DFT results

AcPtI (P-3m1)
functional: r²SCAN+SOC
energy separation of the spin-split valence bands: 0.00 meV
spin-splitting parameter α of the valence band: 0.00 eV Å
conduction band spin-splitting energy: 0.00 meV
spin-splitting coefficient α for conduction electrons: 0.00 eV Å

Sr2SiS4 (P21/m, No. 11)
functional: r²SCAN+SOC
energy separation of the spin-split valence bands: 0.00 meV
spin-splitting parameter α of the valence band: 0.00 eV Å
conduction band spin-splitting energy: 0.00 meV
spin-splitting coefficient α for conduction electrons: 0.00 eV Å

C14H18Cl4 (P21/c)
functional: r²SCAN+SOC
energy separation of the spin-split valence bands: 0.00 meV
spin-splitting parameter α of the valence band: 0.00 eV Å
conduction band spin-splitting energy: 0.00 meV
spin-splitting coefficient α for conduction electrons: 0.00 eV Å

BaSbF5 (Pbcm, No. 57)
functional: r²SCAN+SOC
energy separation of the spin-split valence bands: 0.00 meV
spin-splitting parameter α of the valence band: 0.00 eV Å
conduction band spin-splitting energy: 0.00 meV
spin-splitting coefficient α for conduction electrons: 0.00 eV Å

C13H11Br2NO3S2 (P-1)
functional: r²SCAN+SOC
energy separation of the spin-split valence bands: 0.00 meV
spin-splitting parameter α of the valence band: 0.00 eV Å
conduction band spin-splitting energy: 0.00 meV
spin-splitting coefficient α for conduction electrons: 0.00 eV Å

C15H17O4P (P21, No. 4)
functional: r²SCAN+SOC
energy separation of the spin-split valence bands: 0.00 meV
conduction band spin-splitting energy: 0.00 meV

C17H15BrO2 (P21)
functional: r²SCAN+SOC
energy separation of the spin-split valence bands: 0.00 meV
conduction band spin-splitting energy: 0.00 meV

BaLaIO6 (P312, No. 149)
functional: r²SCAN+SOC
energy separation of the spin-split valence bands: 0.00 meV
conduction band spin-splitting energy: 0.00 meV